Calculated properties

Calculations on SiTeSe (C2/m) with r2SCAN+rVV10 yield a mean Bader charge on silicon atoms of 1.35 e, a mean Bader charge on tellurium atoms of -0.21 e and a mean Bader charge on selenium atoms of -1.14 e.

Calculations on C15H11NO2 (P2_1) with r2SCAN+rVV10 yield a V/N of 9.5 Å^3/atom.

Calculations on Cd2K2S2Se (C2/m) with HSE06 yield a computed band gap of 1.78 eV.

Calculations on Ca2Ga2O5 (Ima2) (for T = 300 K) with r²SCAN yield a lattice heat conductivity of 3.8 W m⁻¹ K⁻¹, a κ_lat without phonon-isotope scattering of 3.8 W m⁻¹ K⁻¹, a lattice thermal conductivity at a grain size of 100 nm of 2.8 W m⁻¹ K⁻¹, a lattice thermal diffusivity (D_lat) of 1.4 mm²/s, an isochoric volumetric heat capacity of 2.71 MJ/(m³ K) and an anharmonic phonon linewidth as a percentage of phonon frequency (weighted by heat capacity) of 3.7.

With r²SCAN, we obtain for Cu2F9LiRb3 (P-3m1) a mean atoms-in-molecules (AIM) basin volume for Rb of 21.0 Å³, a mean atoms-in-molecules (AIM) basin volume for Li of 3.4 Å³, a mean atoms-in-molecules (AIM) basin volume for Cu of 7.9 Å³ and a mean atoms-in-molecules (AIM) basin volume for F of 13.2 Å³.

Calculations on Cl12Cu5Mo (C2/m) with r2SCAN+U+rVV10 yield a mean atoms-in-molecules (AIM) basin volume for Cu of 11.1 Å³, a mean atoms-in-molecules (AIM) basin volume for Mo of 13.6 Å³ and a mean atoms-in-molecules (AIM) basin volume for Cl of 26.0 Å³.

With HSE06, we obtain for Nb on Ge's site in amorphous GeO2 (mean over sites) (remark: this method failed its lab check; a learned potential made the glass) a U_eff (q = 0) of -0.05 eV.

With LDA, we obtain for AlN6Sc4Y (P-3m1) (remark: without LO-TO splitting) a highest Γ-point phonon frequency of 675 cm^-1.

Calculations on Sr(OH)Br·4H2O (P-1) with r2SCAN+rVV10 yield an effective mass of electrons of 0.47 m0.

Calculations on V3GeC (Cmcm) with r²SCAN yield an α_a (300 K) of -1.4 ppm/K, an axial thermal expansivity (1/b)(db/dT) at room temperature of 21.0 ppm/K and a c-axis CTE at room temperature of 6.0 ppm/K.

With r²SCAN, we obtain for the (1 0 1) Bi2Fe surface (I4/mcm) (d_slab = 4.4 Å) a density of electronic states g(E) within roughly 0.2 eV on either side of the Fermi level of 0.608 states/eV per atom, a spin polarization ratio near the Fermi energy of -14.83 % and a highest spin moment of any atom of 2.914 Bohr magnetons.

With r2SCAN + SOC, we obtain for C10H13N3O7 (P2_1) a valence-band spin-splitting energy of 0.00 meV and a SOC-induced conduction-band spin splitting of 0.00 meV.

With r2SCAN+rVV10, we obtain for BaSnF4 (P4/nmm) a bulk modulus divided by modulus of rigidity of 1.73, a longitudinal sound velocity of 3.41 km/s, a speed of sound (transverse waves) of 1.95 km/s, an average sound speed v_avg of 2.17 km/s, a Debye temperature θ_D of 252 K and a κ_ph,min of 0.62 W m⁻¹ K⁻¹.

Calculations on RaPbF6 (R-3) with r2SCAN + SOC yield a valence-band spin-splitting energy of 0.00 meV, a valence-band spin-splitting coefficient α of 0.00 eV Å, a SOC-induced conduction-band spin splitting of 0.00 meV and a linear spin-splitting coefficient of the conduction band of 0.00 eV Å.

Calculations on KCdSbCl6 (P312) with r²SCAN yield an a-axis length of 6.884 Å, a lattice constant c of 6.789 Å, a D_calc of 2.896 g/cm3, an average nearest-neighbor distance ⟨d_NN⟩ of 2.703 Å and a minimum nearest-neighbour distance of 2.643 Å.

Calculations on Al2NiPt2Ti (Amm2) with PBEsol yield a V/N of 14.0 Å^3/atom.